With r2SCAN with HSE06 band edges, we obtain for the point defect V_Ag in Ba2LaAg5S6 [C2/m] (4i, frac. coords. 0.36 0 0.04, growth conditions minimizing the defect's E_form) a defect formation energy with EF halfway between the VBM and CBM of 0.13 eV.
With r2SCAN with HSE06 band edges, we obtain for the point defect Li_Ca in SrCa5S6 [C2/m] (4g site at (0, 0.33, 0), under growth conditions most favorable to the defect) a defect formation energy with EF halfway between the VBM and CBM of 0.18 eV.
Calculations on interstitial H in SrCaMgSbAs [Cmc21] (in the growth that favours it most) with r2SCAN+rVV10 with HSE06 band edges yield a defect formation energy with EF halfway between the VBM and CBM of 1.35 eV.
Calculations on the point defect Mg_Y in NaYRuH6 [F-43m] (under the most favorable growth conditions for the defect) with r2SCAN with HSE06 band edges (remark: further charges may be stable) yield a defect formation energy with EF halfway between the VBM and CBM of 2.62 eV.
Calculations on the point defect H_i in Li2In2SiSe6 [Cc] (under the most favorable growth conditions for the defect) with r2SCAN+rVV10 with HSE06 band edges yield a defect formation energy with EF halfway between the VBM and CBM of 1.30 eV.
With r2SCAN+rVV10 with HSE06 band edges, we obtain for the point defect V_Ca in Ca2Bi2Se5 [P-3m1] (under the most favorable growth conditions for the defect) a defect formation energy with EF halfway between the VBM and CBM of -0.08 eV.
Calculations on the point defect Li_i in alpha-AgI3O8 (reservoirs: phases into which the host would decompose) with r2SCAN with HSE06 band edges (remark: further charges may be stable) yield a defect formation energy with EF halfway between the VBM and CBM of 1.43 eV.
Calculations on the point defect F_Se in BaB2Se4 [Cc] (Wyckoff 4a (0.1, 0.22, 0.53), at the chemical potential limit that most favors the defect) with r2SCAN+rVV10 with HSE06 band edges (remark: further charges may be stable) yield a defect formation energy with EF halfway between the VBM and CBM of 1.61 eV.
With r2SCAN with HSE06 band edges, we obtain for the point defect V_O in Na2UO2(P2O7) [Pna21] (Wyckoff 4a (0.22, 0.53, 0.25), at the chemical potential limit that most favors the defect) (remark: further charges may be stable) a defect formation energy with EF halfway between the VBM and CBM of 0.86 eV.
With r2SCAN with HSE06 band edges, we obtain for Ti on Ta's site in Ta2O3(TeO3)2 [P21/c] (site 4e at 0.37 0.0 0.6, in the growth that favours it most) a defect formation energy with EF halfway between the VBM and CBM of 0.53 eV.
Calculations on the point defect Ce_In in InAl3P4 [P-43m] (under the most favorable growth conditions for the defect) with r2SCAN with HSE06 band edges yield a defect formation energy with EF halfway between the VBM and CBM of 2.60 eV.
With r2SCAN+rVV10 with HSE06 band edges, we obtain for the point defect H_i in K2Au2SnS4 [P-1] (under the most favorable growth conditions for the defect) (remark: further charges may be stable) a defect formation energy with EF halfway between the VBM and CBM of 1.38 eV.
With r2SCAN with HSE06 band edges, we obtain for the point defect Mg_Al in theta-Al2O3 (4i, frac. coords. 0.34 0 0.18, growth conditions minimizing the defect's E_form) (remark: further charges may be stable) a defect formation energy with EF halfway between the VBM and CBM of 0.04 eV.
With r2SCAN+rVV10 with HSE06 band edges, we obtain for a neodymium atom occupying a germanium lattice site in Ge₂SSe [Pmc2₁, orthorhombic] (2a site, fractional coordinates 0, 0.11, 0, growth limit where the defect forms most readily) a defect formation energy with EF halfway between the VBM and CBM of 1.15 eV.
With r2SCAN with HSE06 band edges, we obtain for O on P's site in BaSi2P2 [P42mc] (in the growth that favours it most) a defect formation energy with EF halfway between the VBM and CBM of 1.63 eV.
With r2SCAN with HSE06 band edges, we obtain for the point defect O_N in Y2(CN2)3 [R-3c] (reservoirs: phases into which the host would decompose) a defect formation energy with EF halfway between the VBM and CBM of 2.56 eV.
Calculations on the point defect Ce_Ga in β-Ga2Se3 [Cc] (Wyckoff 4a (0.03, 0.25, 0.5), at the chemical potential limit that most favors the defect) with r2SCAN with HSE06 band edges yield a defect formation energy with EF halfway between the VBM and CBM of 1.86 eV.
Calculations on the point defect Sb_Sn in Mg2SnSiP4 [I-4] (under the most favorable growth conditions for the defect) with r2SCAN with HSE06 band edges yield a defect formation energy with EF halfway between the VBM and CBM of 0.97 eV.
Calculations on the point defect O_i in Ag2Ti4O9 [C2/m] (reservoirs: phases into which the host would decompose) with r2SCAN with HSE06 band edges (remark: further charges may be stable) yield a defect formation energy with EF halfway between the VBM and CBM of 0.25 eV.
Calculations on the point defect Mg_In in Cu2HgIn2S5 [Cm] (Wyckoff 2a (0.79, 0, 0.81), at the chemical potential limit that most favors the defect) with r2SCAN with HSE06 band edges yield a defect formation energy with EF halfway between the VBM and CBM of 0.20 eV.
With r2SCAN with HSE06 band edges, we obtain for the point defect O_i in Ba2CaPd3O6 [Fmmm] (under the most favorable growth conditions for the defect) a defect formation energy with EF halfway between the VBM and CBM of 1.28 eV.
Calculations on the point defect Ba_K in K2Ge(IO3)6 [R-3] (reservoirs: phases into which the host would decompose) with r2SCAN with HSE06 band edges (remark: further charges may be stable) yield a defect formation energy with EF halfway between the VBM and CBM of 0.75 eV.
Calculations on the point defect Ni_In in InAlN2 [I-42d] (reservoirs: phases into which the host would decompose) with r2SCAN with HSE06 band edges yield a defect formation energy with EF halfway between the VBM and CBM of 2.75 eV.
Calculations on the point defect Br_Te in hexagonal GaTe (under the most favorable growth conditions for the defect) with r2SCAN+rVV10 with HSE06 band edges yield a defect formation energy with EF halfway between the VBM and CBM of 1.09 eV.